Computed values

Formula & Symmetry & Method & Result \\
\hline
Ba3ScSb3 & P21/c & r2SCAN+rVV10 & elastic constant C$_{44}$ 16.1 GPa; elastic constant C$_{55}$ 14.9 GPa; elastic constant C$_{66}$ 15.6 GPa; elastic constant C$_{15}$ -5.1 GPa; elastic constant C$_{25}$ 0.4 GPa; elastic constant C$_{35}$ -1.4 GPa \\
Nb2MoSi2 & P4/mbm & r2SCAN & elastic constant C$_{11}$ 396 GPa; elastic constant C$_{12}$ 141 GPa; elastic constant C$_{13}$ 145 GPa; elastic constant C$_{33}$ 310 GPa; elastic constant C$_{44}$ 155 GPa; elastic constant C$_{66}$ 132 GPa \\
Ba$_4$YCo$_3$O$_{12}$ & Cm & r2SCAN+U & elastic constant C$_{11}$ 206 GPa; elastic constant C$_{12}$ 74.1 GPa; elastic constant C$_{13}$ 73.1 GPa; elastic constant C$_{22}$ 204 GPa; elastic constant C$_{23}$ 70.1 GPa; elastic constant C$_{33}$ 233 GPa \\
Zn$_3$Ga$_{12}$Al & P$\bar{1}$ & r2SCAN & elastic constant C$_{11}$ 130 GPa; elastic constant C$_{12}$ 47.7 GPa; elastic constant C$_{13}$ 52.6 GPa; elastic constant C$_{22}$ 80.6 GPa; elastic constant C$_{23}$ 54.1 GPa; elastic constant C$_{33}$ 72.9 GPa \\
Ca$_3$Pd$_2$Al$_9$ & Immm & r2SCAN & elastic constant C$_{44}$ 49.1 GPa; elastic constant C$_{55}$ 59.9 GPa; elastic constant C$_{66}$ 61.8 GPa \\
NbRhGe & F$\bar{4}$3m & r2SCAN & elastic constant C$_{11}$ 265 GPa; elastic constant C$_{12}$ 152 GPa; elastic constant C$_{44}$ 94.7 GPa \\
SnTeSe & C2/m & r2SCAN+rVV10 & elastic constant C$_{46}$ -9.1 GPa \\
LaTiTaIr$_2$ & I$\bar{4}$m2 & r2SCAN & elastic constant C$_{11}$ 245 GPa; elastic constant C$_{12}$ 117 GPa; elastic constant C$_{13}$ 118 GPa; elastic constant C$_{33}$ 206 GPa; elastic constant C$_{44}$ 35.1 GPa; elastic constant C$_{66}$ 65.6 GPa \\
Ni$_2$O(SO$_4$) & C2/m & r2SCAN+U & elastic constant C$_{11}$ 121 GPa; elastic constant C$_{12}$ 54.1 GPa; elastic constant C$_{13}$ 51.9 GPa; elastic constant C$_{22}$ 238 GPa; elastic constant C$_{23}$ 59.5 GPa; elastic constant C$_{33}$ 145 GPa \\
Ca$_3$Ni$_6$SiB$_2$ & R$\bar{3}$m & r2SCAN & elastic constant C$_{11}$ 197 GPa; elastic constant C$_{12}$ 67.9 GPa; elastic constant C$_{13}$ 72.1 GPa; elastic constant C$_{33}$ 225 GPa; elastic constant C$_{44}$ 49.8 GPa; elastic constant C$_{14}$ 2.6 GPa \\
ScZrCoRh & F$\bar{4}$3m & r2SCAN & elastic constant C$_{11}$ 236 GPa; elastic constant C$_{12}$ 93.5 GPa; elastic constant C$_{44}$ 63.7 GPa \\
U$_4$FeGa$_{12}$ & Im$\bar{3}$m & r2SCAN & elastic constant C$_{11}$ 179 GPa; elastic constant C$_{12}$ 52.6 GPa; elastic constant C$_{44}$ 72.2 GPa \\